When PbBiHf4N3 (lead bismuth hafnium nitride) in P3m1, No. 156 is calculated with r²SCAN, the net magnetic moment is 0.00 μB/formula unit. When Zn5Te4Se in I-4, No. 82 is calculated with r²SCAN, the net magnetic moment is 0.00 μB/formula unit. We ran r2SCAN+rVV10 on BiInWO6 (bismuth indium tungsten oxide) in Pca2_1, No. 29 and found that its net magnetic moment is 0.00 μB/formula unit. When MgCrB4 (magnesium chromium boride) in Immm, No. 71 is calculated with r²SCAN, the net magnetic moment is 0.00 μB/formula unit. We ran GGA-PBEsol on AgMnP (silver manganese phosphide) in P-62m, No. 189 (remark: another spin order may be lower) and found that its net magnetic moment is 3.54 μB/formula unit. We ran r²SCAN on LiNi7Mo8O32 (lithium nickel molybdenum oxide) in P2, No. 3 (remark: the magnetic order is undecided) and found that its net magnetic moment is 5.29 μB/formula unit. When orthorhombic thallous iodide is calculated with r²SCAN, the net magnetic moment is 0.00 μB/formula unit. When LiAlSiO4 in Pna2_1, No. 33 is calculated with HSE, the net magnetic moment is 0.00 μB/formula unit.